At the LDA level, VRuPtAu (Pmmm) (remark: doubtful: it includes the strain energy of another functional's geometry) shows an energy relative to the composition-weighted average of VRuPt₂ and VRuAu₂ in their P4/mmm forms of 54.47 meV per atom.